BaAs2 [Pc] was studied in r²SCAN, where its clamped-ion permittivity ε_∞ computed with the r2SCAN functional equals 12.04. Within r2SCAN+U shifted to the HSE06 gap, monoclinic FePaV₂O₈ [Cm] is found to have a calculated offset of the absorption onset above the band gap of 0.11 eV, a direct-transition absorption onset at α = 10 × 10⁴ cm⁻¹ of 2.42 eV, a direct-transition absorption coefficient α(589 nm) of 1.3 per μm and an ideal solar cell efficiency for a 0.5 μm thick absorber with direct absorption only of 15.6 %. orthorhombic CrCo₅ [Amm2] was studied in mBEEF (remark: doubtful), where its average DOS within approximately ±0.2 eV of the Fermi level equals 0.877 states/eV per atom, its spin polarization near E_F equals -36.12 % and its maximum local spin moment equals 2.140 μ_B. hexagonal InSnSb [P6₃mc] was studied in r2SCAN+rVV10, where its unscreened Drude plasma energy equals 5.11 eV, its minimum unscreened ħω_p over polarizations equals 4.88 eV, its lowest volume plasmon energy E_p equals 13.44 eV, its −ε_1/ε_2 at 633 nm equals 0.77, its fraction of incident sunlight absorbed by an opaque specimen equals 29 % and its T_lum (film thickness 10 nm) equals 13 %. Within HISS, monoclinic ordered PbSnS₁.₅Te₀.₅ [Cm] is found to have a mean atomic volume of 28 A^3/atom. Within r²SCAN, orthorhombic ZnAlON [Pca2₁] is found to have a splitting of the top two valence bands of 0.00 eV. YHI2 [R3m] was studied in r2SCAN+rVV10, where its minimum Y–H interatomic distance equals 2.30 Å and its minimum Y–I interatomic distance equals 3.12 Å. monoclinic CaMg₃Si₄O₁₂ [C2] was studied in HSE06, where its calculated energy band gap equals 6.7 eV. Within HSE06, the (100) face of orthorhombic TlSbO₄ [Cmmm] (film thickness 10.3 Å) (remark: doubtful: it includes the strain energy of another functional's geometry) is found to have a surface energy of 2.0 J/m². orthorhombic Ba₂BiAlTe₅ [Pnma] was studied in r²SCAN, where its ΔH_f equals -1.2 eV per atom. N-type conduction in hexagonal YScO₃ [P6₃/mmc] was studied in r2SCAN + spin-orbit coupling, where its max. power factor/τ (T = 300 K) equals 19 ×10¹⁰ W/(m K² s), its max. power factor/τ (T = 600 K) equals 38 ×10¹⁰ W/(m K² s) and its max. power factor/τ (T = 900 K) equals 56 ×10¹⁰ W/(m K² s). Within r²SCAN, the (01-12) face of rhombohedral Ba₂SrTeO₆ [R-3] (terminated by 2 O, with SrTe beneath, from the bulk band edges) is found to have an E_vac − E_CBM of 0.9 eV. Within r2SCAN + spin-orbit coupling, orthorhombic TaPtS₅ [Cmcm] (remark: The undoped crystal's own electrons and holes change the coefficient by 10 μV/K or more up to 10²⁰ per cm³ at 300 K, up to 10²¹ at 600 K and up to 10²¹ at 900 K, and the second set's often at heavier doping and lower temperature too. Those values hang on the overlap, and on giving electrons and holes the same relaxation time. r2SCAN can close a real gap. HSE06 gives these bands no gap) is found to have a σ_c/τ (undoped, 300 K) of 87 ×10¹⁸ per Ω m s, a σ_c/τ (undoped, 600 K) of 91 ×10¹⁸ per Ω m s and a σ_c/τ (undoped, 900 K) of 95 ×10¹⁸ per Ω m s. Within r2SCAN+U, cubic LaCu₃Fe₄O₁₂ [Im-3] is found to have a net magnetic moment μ of 0.0 Bohr magnetons per atom. trigonal Mg₂Ga₂S₅ [P-3m1] was studied in r2SCAN+rVV10 and r2SCAN, where its electron Fröhlich parameter α_e equals 0.775, its electron-polaron binding energy E_b equals 34 meV, its effective mass of the electron polaron equals 0.28 m_e and its effective LO phonon energy ħω_LO equals 43 meV. Within r2SCAN+rVV10, monoclinic Y₄AsTe₂Se [P2/m] is found to have an electric field gradient V_zz at As of -0.43 ×10²¹ V/m², an EFG asymmetry (As) of 0.91, a magnitude of C_Q(As) of 3.20 MHz, a position of the highest-frequency peak in the arsenic NQR spectrum of 1.81 MHz, an electric field gradient V_zz at Se of 0.87 ×10²¹ V/m² and an EFG asymmetry (Se) of 0.27. Within r2SCAN+U, monoclinic CrPO₄·H₂O [C2/c] is found to have a [101]-direction electron mass of 1.6 m_e and a b-axis electron effective mass of 42 m_e. Within r²SCAN, trigonal Ti₃VC₂P₂ [P3m1] is found to have a bulk resistivity at room temperature of 43 μΩ·cm. Within r2SCAN+rVV10, triclinic C₁₇H₁₃Cl₂NO₄ [P-1] is found to have an electric field gradient V_zz at N of -8.34 ×10²¹ V/m², an EFG asymmetry (N) of 0.25, a magnitude of C_Q(N) of 4.12 MHz and a position of the highest-frequency peak in the nitrogen NQR spectrum of 3.35 MHz. monoclinic KNa₂Ni₂O₄ [P2₁/c] was studied in r2SCAN+U, where its m_h* (∥ b) equals 1.9 m_e and its hole effective mass m_h* at 25° to the [101] axis equals 23 m_e. SrLa2Mg3 [P4/mmm] was studied in r²SCAN, where its 450 nm reflectance equals 52 %, its 550 nm reflectance equals 59 %, its 633 nm reflectance equals 58 % and its 650 nm reflectance equals 58 %. V_Zr in rhombohedral BaZr(BO₃)₂ [R-3] (defect formation energy minimized over growth conditions) was studied in r2SCAN with HSE06 band edges, where its midgap formation energy equals 3.20 eV. trigonal MoCl₆ [P-31m] (at p = 2 GPa) was studied in PET-OMAD-S+D3(BJ) (machine-learned potential), where its mean atomic volume equals 21 A^3/atom. Within r2SCAN+rVV10, Si glass (mass density 2.378 g cm⁻³) (remark: a learned potential made the glass; this method failed its lab check; its conductivities tend to be low) is found to have an Allen-Feldman thermal conductivity at 600 K of 0.998 W/(m·K).